zircon-type ScAsO₄ (I4₁/amd, tetragonal), Mo(As) center
functional: r2SCAN with HSE06 band edges
FWHM at room temperature of the luminescence from hole capture by a centre of charge 0: 0.82 eV